Simulation summary

CuAlTiS$_4$ (#74)
functional: r²SCAN
cell volume V (Z = 4): 494.8 Å³

rock-salt YSb (#225)
functional: r²SCAN
cell volume: 239.6 Å³
number of atoms in the cell: 8
volume per atom: 29.95 Å³

bcc Na
functional: optB88-vdW
cell volume: 71.36 Å³
number of atoms in the cell: 2
volume per atom: 35.68 Å³

V$_5$Al$_2$C$_3$ (#166)
functional: r²SCAN
conventional cell volume (hexagonal axes): 337.8 Å³
number of formula units Z: 3

Ta$_3$Ni$_3$BeB$_2$ (#189)
functional: r²SCAN
volume of the conventional unit cell: 100.4 Å³
number of formula units Z: 1

KRbCo4Se4 (Cmmm)
functional: r²SCAN
remark: doubtful: it relaxed to a cell whose proportions differ from the given one's by over 8%
unit-cell volume: 428.2 Å³
number of formula units Z: 2

Mo$_2$Nb$_3$C$_2$N$_3$ (#38)
functional: SevenNet-0 (machine-learned potential)
unit cell volume (20 atoms): 219.2 Å³

SrAs$_2$O$_6$ (#162)
functional: PBEsol
unit cell volume: 113.1 Å³
number of atoms in the cell: 9

IrAu$_3$ (#221)
functional: r²SCAN
cell volume: 66.34 Å³
number of formula units Z: 1

NiGaSn2O6 (R3)
functional: PET-OMat-S (machine-learned potential)
volume of the unit cell (hexagonal axes): 355.9 Å³
number of atoms in the cell: 30

Mg23OsMo8O48 (P1)
functional: HSE06
unit cell volume (Z = 1): 834.4 Å³

Cd$_3$Se$_2$Te (#119)
functional: PBEsol
remark: doubtful: it relaxed to a cell whose proportions differ from the given one's by over 8%
unit cell volume: 361.7 Å³
number of formula units Z: 2

BaAgPb6 (P4/mmm)
functional: BEEF-vdW
unit-cell volume (Z = 1): 287.6 Å³

FeP$_2$ (#140)
functional: HISS
volume of the unit cell: 132.8 Å³
number of formula units Z: 4

NbCu2 (Immm)
functional: AM05
unit cell volume (Z = 2): 80.77 Å³

CeNiSi (#109)
functional: r²SCAN
volume of the conventional unit cell (12 atoms): 226.6 Å³
volume per atom: 18.88 Å³

C$_6$H$_8$N$_2$O$_3$S (#14)
functional: r²SCAN+rVV10
cell volume V (80 atoms): 732.0 Å³

MoZr$_2$TiN$_2$ (#38)
functional: PET-OMat-S (machine-learned potential)
cell volume (Z = 2): 170.4 Å³

Pt3ZnPbSb (Amm2)
functional: r²SCAN
conventional cell volume (24 atoms): 474.2 Å³

Mg$_3$N$_6$Te$_2$ (#12)
functional: r²SCAN+rVV10
conventional cell volume: 250.6 Å³
number of atoms in the cell: 22

Nb$_4$SnC$_2$P (#187)
functional: PBEsol
unit-cell volume: 115.5 Å³
number of atoms in the cell: 8
volume per atom: 14.44 Å³

TiCuAl$_2$ (#123)
functional: PBEsol
unit cell volume: 57.23 Å³
number of atoms in the cell: 4

WTa2Ru5 (Fmm2)
functional: PET-OMAD-S (machine-learned potential)
unit cell volume: 469.2 Å³
number of atoms in the cell: 32
volume per atom: 14.66 Å³

Cu$_2$AgAu (#10)
functional: EAM (force field)
unit cell volume (4 atoms): 58.91 Å³

Mg$_3$IrAl$_3$Ge$_2$ (#189)
functional: r²SCAN
cell volume: 156.6 Å³
number of formula units Z: 1

YRh$_3$Ga$_2$ (#164)
functional: r²SCAN
unit cell volume (6 atoms): 94.14 Å³
volume per atom: 15.69 Å³

Ba$_2$AsCl (#194)
functional: r²SCAN+rVV10
unit cell volume: 287.8 Å³
number of atoms in the cell: 8

WMoO$_4$ (#2)
functional: r²SCANh
unit cell volume: 133.9 Å³
number of formula units Z: 2

Cu3Ru4O12 (Im-3)
functional: r²SCAN
unit cell volume (Z = 2): 395.6 Å³
volume per atom: 10.41 Å³

PrLuSe$_3$ (#63)
functional: PBE0
cell volume V (Z = 4): 527.8 Å³

Mg$_2$ReC$_2$ (#62)
functional: r²SCAN
cell volume (20 atoms): 277.2 Å³

Cr$_2$Ir$_3$Cu (#123)
functional: SevenNet-0 (machine-learned potential)
cell volume V: 80.41 Å³
number of formula units Z: 1